Within hybrid DFT (HSE06), a substitutional Cu impurity in cubic diamond (carbon) is found to have a (−/2−) CTL above the VBM of 4.05 eV and a (−/2−) CTL below the CBM of 1.25 eV.
Within DFT (PBEsol), ZrPtGe$_{2}$ in P4/nmm is found to have an atomic volume of 17.0 A^3/atom.
Within DFT (PBEsol), bismuth tantalate in I4$_{1}$/amd is found to have a formation enthalpy of -2.14 eV atom⁻¹.
Ag$_{8}$Sb$_{5}$As$_{3}$S$_{16}$ in P1 was studied in DFT (r2SCAN), where its mean atoms-in-molecules (AIM) basin volume for Ag equals 20.1 Å³, its mean atoms-in-molecules (AIM) basin volume for Sb equals 21.7 Å³, its mean atoms-in-molecules (AIM) basin volume for As equals 19.2 Å³ and its mean atoms-in-molecules (AIM) basin volume for S equals 23.6 Å³.